DFT results

compound & symmetry & case & functional & result & expt. \\
\hline
BaReF6 & R-3m & - & HSE06 & lattice parameter a 7.537 angstrom; cell parameter along the c axis 7.437 angstrom; theoretical density 5.956 g/cm3; ⟨dNN⟩ 2.063 angstrom & - \\
TiNb3CN3 & P3m1 & +1.6% biaxial strain in the (0001) plane & r²SCAN & lattice parameter a 3.100 angstrom; cell parameter along the c axis 10.45 angstrom; theoretical density 7.263 g/cm3; ⟨dNN⟩ 2.179 angstrom; shortest Ti nearest-neighbour distance 2.118 angstrom; d_max from Ti to its first coordination shell 2.288 angstrom & - \\
Heusler Ru2HfSn & Fm-3m & - & r²SCAN & lattice parameter a 6.403 angstrom & - \\
ordered Ga1.5Al0.5NP & Cm & - & r²SCAN & lattice parameter a 12.85 angstrom; unit-cell parameter b 3.503 angstrom; cell parameter along the c axis 6.078 angstrom; theoretical density 4.447 g/cm3; ⟨dNN⟩ 2.060 angstrom; β (conventional cell) 117.1 degrees & - \\
In3Ga2AsSb4 & Imm2 & - & r²SCAN & lattice parameter a 4.450 angstrom; unit-cell parameter b 4.451 angstrom; cell parameter along the c axis 31.56 angstrom; theoretical density 5.555 g/cm3; ⟨dNN⟩ 2.702 angstrom & - \\
Al & - & - & rVV10 & lattice parameter a 4.031 angstrom & a = 4.05 Å (99.971% purity) \\
vanadium tungsten oxide (V2WO8) & Cm & - & r²SCAN & lattice parameter a 18.97 angstrom; unit-cell parameter b 3.664 angstrom; theoretical density 4.813 g/cm3; ⟨dNN⟩ 1.726 angstrom; β (conventional cell) 90.12 degrees & - \\
CaGe4O9 & C2 & +1% biaxial strain in the (010) plane & r²SCAN & lattice parameter a 7.290 angstrom; unit-cell parameter b 11.02 angstrom; cell parameter along the c axis 4.774 angstrom; theoretical density 4.578 g/cm3; ⟨dNN⟩ 1.811 angstrom; shortest O nearest-neighbour distance 1.749 angstrom & unstrained CaGe4O9 (hexagonal): density = 4.61 g/cm³ \\
chalcopyrite CdSnAs2 & I-42d & nickel dopant on a tin site, 1 in 8 & r²SCAN & lattice parameter a 6.115 angstrom; cell parameter along the c axis 11.77 angstrom; average distance from the impurity site to the 4 nearest atoms 2.290 angstrom; ΔV/V (per-atom volumes) -3.107 % & - \\
β-MoB2 & - & tin dopant on a molybdenum site, 1 in 8 & r²SCAN & lattice parameter a 3.013 angstrom; cell parameter along the c axis 21.42 angstrom; average distance from the impurity site to the 10 nearest atoms 2.488 angstrom; ΔV/V (per-atom volumes) 2.624 % & - \\
uranium rhenium boride (UReB4) & Cmmm & hafnium dopant on a uranium site, 1 in 4 & r²SCAN & lattice parameter a 7.273 angstrom; unit-cell parameter b 9.290 angstrom; cell parameter along the c axis 3.563 angstrom; average distance from the impurity site to the 18 nearest atoms 2.764 angstrom; ΔV/V (per-atom volumes) -1.420 % & - \\
palladium silver oxide (PdAgO2) & Pmmm & -2% biaxial strain in the (001) plane & r²SCAN & lattice parameter a 2.938 angstrom; unit-cell parameter b 3.288 angstrom; cell parameter along the c axis 5.531 angstrom; theoretical density 7.656 g/cm3; ⟨dNN⟩ 2.042 angstrom; shortest Pd nearest-neighbour distance 2.001 angstrom & - \\